PtBi2Te (space group R-3m)
functional: r2SCAN+rVV10
mean Bader basin volume (Pt): 25.1 Å³
mean Bader basin volume (Bi): 24.8 Å³
mean Bader basin volume (Te): 34.4 Å³

MgIr₃B₄ (space group Cmcm, #63)
functional: r2SCAN
mean Bader basin volume (Mg): 5.2 Å³
mean Bader basin volume (Ir): 17.1 Å³
mean Bader basin volume (B): 7.3 Å³

Y2MgPt3Ga4 (space group P-4m2)
functional: r2SCAN
mean Bader basin volume (Y): 16.0 Å³
mean Bader basin volume (Mg): 6.0 Å³
mean Bader basin volume (Pt): 27.0 Å³
mean Bader basin volume (Ga): 17.1 Å³

Cr2NiRh9 (space group P4/mmm)
functional: r2SCAN
mean Bader basin volume (Cr): 9.5 Å³
mean Bader basin volume (Ni): 10.5 Å³
mean Bader basin volume (Rh): 14.6 Å³

Au6Zn (space group P4/mmm)
functional: r2SCAN
mean Bader basin volume (Au): 19.6 Å³
mean Bader basin volume (Zn): 11.3 Å³

CuPt₂F₁₂ (space group P1̄, #2)
functional: r2SCAN+U+rVV10
mean Bader basin volume (Cu): 8.4 Å³
mean Bader basin volume (Pt): 11.2 Å³
mean Bader basin volume (F): 12.7 Å³

YMg₁₁Rh (space group C2/m, #12)
functional: r2SCAN
mean Bader basin volume (Y): 22.0 Å³
mean Bader basin volume (Mg): 13.6 Å³
mean Bader basin volume (Rh): 75.8 Å³

TaMoGaC (space group P-6m2)
functional: r2SCAN
mean Bader basin volume (Ta): 13.6 Å³
mean Bader basin volume (Mo): 13.9 Å³
mean Bader basin volume (Ga): 17.6 Å³
mean Bader basin volume (C): 10.0 Å³

CeCoAl (space group C2/m, #12)
functional: r2SCAN
mean Bader basin volume (Ce): 20.9 Å³
mean Bader basin volume (Co): 19.1 Å³
mean Bader basin volume (Al): 15.3 Å³

Hf₂FeNi (space group P4/mmm, #123)
functional: r2SCAN
mean Bader basin volume (Hf): 14.2 Å³
mean Bader basin volume (Fe): 17.1 Å³
mean Bader basin volume (Ni): 17.6 Å³

Au₃SnSb₂ (space group I4/mmm, #139)
functional: r2SCAN
mean Bader basin volume (Au): 24.6 Å³
mean Bader basin volume (Sn): 20.4 Å³
mean Bader basin volume (Sb): 22.9 Å³

TiTe₂ (space group R3̄m, #166)
functional: r2SCAN+rVV10
mean Bader basin volume (Ti): 10.9 Å³
mean Bader basin volume (Te): 40.1 Å³

ScTi2 (space group Cmcm)
functional: r2SCAN
mean Bader basin volume (Sc): 13.9 Å³
mean Bader basin volume (Ti): 22.6 Å³

SrMg30NiO32 (space group P4/mmm)
functional: r2SCAN+U
mean Bader basin volume (Sr): 13.1 Å³
mean Bader basin volume (Mg): 4.5 Å³
mean Bader basin volume (Ni): 8.6 Å³
mean Bader basin volume (O): 14.2 Å³

La4AsNSe2 (space group P2/m)
functional: r2SCAN+rVV10
mean Bader basin volume (La): 22.6 Å³
mean Bader basin volume (As): 31.8 Å³
mean Bader basin volume (N): 19.7 Å³
mean Bader basin volume (Se): 32.8 Å³

RbMgVO₄ (space group F4̄3m, #216)
functional: r2SCAN
mean Bader basin volume (Rb): 30.2 Å³
mean Bader basin volume (Mg): 5.0 Å³
mean Bader basin volume (V): 7.7 Å³
mean Bader basin volume (O): 21.0 Å³

La₃GaSn₂ (space group Pnma, #62)
functional: r2SCAN
mean Bader basin volume (La): 27.4 Å³
mean Bader basin volume (Ga): 26.0 Å³
mean Bader basin volume (Sn): 39.2 Å³

Sr₃LaB₂₄ (space group Cmmm, #65)
functional: r2SCAN
mean Bader basin volume (Sr): 16.6 Å³
mean Bader basin volume (La): 19.9 Å³
mean Bader basin volume (B): 9.2 Å³

WNi₃Pd₂ (space group Cmmm, #65)
functional: r2SCAN
mean Bader basin volume (W): 13.4 Å³
mean Bader basin volume (Ni): 11.0 Å³
mean Bader basin volume (Pd): 15.1 Å³

ZrNi₂Pd (space group P4/mmm, #123)
functional: r2SCAN
mean Bader basin volume (Zr): 12.2 Å³
mean Bader basin volume (Ni): 13.2 Å³
mean Bader basin volume (Pd): 17.1 Å³

Ba₅La₃Ga₄O₁₆ (space group P1, #1)
functional: r2SCAN
mean Bader basin volume (Ba): 23.5 Å³
mean Bader basin volume (La): 18.0 Å³
mean Bader basin volume (Ga): 8.6 Å³
mean Bader basin volume (O): 14.9 Å³

Ni3Ir13 (space group Amm2)
functional: r2SCAN
mean Bader basin volume (Ni): 10.0 Å³
mean Bader basin volume (Ir): 14.5 Å³

YAgSe2 (space group P212121)
functional: r2SCAN
mean Bader basin volume (Ag): 21.9 Å³
mean Bader basin volume (Y): 15.1 Å³
mean Bader basin volume (Se): 31.4 Å³

Ca2SnS (space group R-3m)
functional: r2SCAN+rVV10
mean Bader basin volume (Ca): 14.3 Å³
mean Bader basin volume (Sn): 46.3 Å³
mean Bader basin volume (S): 32.1 Å³